Crystal; Symmetry; Case; Method; Remark; Result
tetragonal AlGaTi; I41/amd, no. 141; -; r²SCAN; -; "mean atoms-in-molecules (AIM) charge on Ti 1.02 e; mean atoms-in-molecules (AIM) charge on Ga -0.79 e; mean atoms-in-molecules (AIM) charge on Al -0.22 e"
trigonal Pt2MgSrGe2; P-3m1, no. 164; -; r²SCAN; -; D(E_F) with spin-orbit interaction 0.40 per eV per atom
tetragonal AlGaCu2Te4; I-42m, no. 121; -; r2SCAN+rVV10; -; "root-mean-square displacement of copper along the c axis at 298 K 0.128 angstrom; rms displacement of Cu perpendicular to c at 298 K 0.124 angstrom; root-mean-square displacement of gallium along the c axis at 298 K 0.105 angstrom; rms displacement of Ga perpendicular to c at 298 K 0.107 angstrom; root-mean-square displacement of aluminum along the c axis at 298 K 0.106 angstrom; rms displacement of Al perpendicular to c at 298 K 0.105 angstrom"
tetragonal hafnium germanate (HfGeO4); I41/a, no. 88; -; an optimally tuned hybrid (PBE-based, with a spin-orbit correction); -; calculated E_g^dir − E_g (optimally tuned hybrid) 0.15 eV
orthorhombic HfZnSr2S5; Cmc21, no. 36; p-type conduction; HSE06 with spin–orbit coupling; -; "Seebeck coefficient at 300 K and a carrier concentration of 1e+18 cm⁻³ 488 μV K⁻¹; Seebeck coefficient at 300 K and a carrier concentration of 1e+19 cm⁻³ 295 μV K⁻¹; Seebeck coefficient at 300 K and a carrier concentration of 1e+20 cm⁻³ 143 μV K⁻¹"
tetragonal Nb4TaC4; I4/m, no. 87; -; r²SCAN; -; "Ta 5d orbital occupancy per atom 3.8; mean energy of the filled tantalum 5d states measured from the Fermi level -3.24 eV; Nb 4d orbital occupancy per atom 4.0; mean energy of the filled niobium 4d states measured from the Fermi level -4.01 eV; C 2p orbital occupancy per atom 3.2; mean energy of the filled carbon 2p states measured from the Fermi level -4.64 eV"
Cd(SeH)Br; C2/m; -; HSE; -; "calculated E_g^dir 3.37 eV; bandgap calculated with spin–orbit coupling (SOC) 3.10 eV"
C6H8CuN6O8; P21/c; -; r2SCAN+rVV10; -; enthalpy of formation -0.47 eV/atom
orthorhombic RuCuF5; Imm2, no. 44; -; r²SCAN; has imaginary modes; minimum phonon frequency (negative if imaginary) -126 cm^-1
rhombohedral Mo3TlFr2F12; R-3m, no. 166; -; HSE; -; max abs(m) in Mo atomic spheres 1.70 Bohr magnetons
monoclinic LaTl5S4; C2/m, no. 12; -; r2SCAN+rVV10; -; calculated E_g 0.77 eV
orthorhombic Zn4NiSc; Pmma, no. 51; -; r²SCAN; -; "electric field gradient V_zz at Sc -1.95 ×10²¹ V/m²; asymmetry parameter of the electric field gradient at Sc 0.81; absolute value of the nuclear quadrupole coupling constant of scandium 10.4 MHz; highest zero-field quadrupole resonance frequency of the Sc nuclei 2.07 MHz; electric field gradient V_zz at Ni 3.77 ×10²¹ V/m²; asymmetry parameter of the electric field gradient at Ni 0.05"
monoclinic Cu3KP3O8F6; C2/c, no. 15; -; r²SCAN; -; "valence-band effective DOS at 300 K 7.5e+20 cm⁻³; VB1–VB2 splitting in the spin channel of the VBM 0.00 eV; energy distance to the opposite-spin VBM 0.53 eV"
tetragonal Ga2MgSiAs4; I-42m, no. 121; Sn(Ga), in the growth that favours it most; r2SCAN with HSE06 band edges; -; "formation energy at the VBM for charge state +1 -0.58 eV; formation energy at the VBM for charge state 0 0.96 eV; formation energy at the VBM for charge state -1 2.89 eV"
SrAu2ZnAl; I-4m2; -; r²SCAN; -; "absolute value of the nuclear quadrupole coupling constant of zinc 3.81 MHz; highest zero-field quadrupole resonance frequency of the Zn nuclei 1.14 MHz; electric field gradient V_zz at Al -1.05 ×10²¹ V/m²; asymmetry parameter of the electric field gradient at Al 0.00; absolute value of the nuclear quadrupole coupling constant of aluminum 3.74 MHz; highest zero-field quadrupole resonance frequency of the Al nuclei 1.12 MHz"
LaYSeS; R3m; -; PET-MAD-S 1.6 (machine-learned potential); -; softest optical mode frequency at q = 0 (negative if unstable) 109.1 cm^-1